NiAs-type magnesium telluride (MgTe) by r2SCAN+rVV10 => phonon entropy Sph(50 K) 9.8 J/(mol K), phonon entropy Sph(100 K) 28.6 J/(mol K), phonon entropy Sph(200 K) 57.2 J/(mol K), phonon entropy Sph(298 K) 75.8 J/(mol K), phonon entropy Sph(600 K) 109.8 J/(mol K), phonon entropy Sph(1000 K) 135.2 J/(mol K) [lab value: MgTe (hexagonal, P63mc): standard entropy 74.5 J/(mol K) (298 K)]
Ba3Pt2Sn4 (C2/m) by r²SCAN => hull distance 45 meV/atom, energy of cohesion 4.22 eV per atom, DOS(EF) 0.56 per eV per atom, bare linear specific-heat coefficient γb 11.88 mJ/(mol K²), crystal density 7.62 g cm⁻³, formation energy with SOC -0.815 eV per atom
Pb3S2Se (P-3m1) by r²SCAN => absolute entropy at 298.15 K 287.34 J/(mol K)
LaNi3Si2 (P63/mmc) by r²SCAN => hull distance 29 meV/atom, energy of cohesion 5.22 eV per atom, DOS(EF) 0.60 per eV per atom, bare linear specific-heat coefficient γb 8.52 mJ/(mol K²), crystal density 6.67 g cm⁻³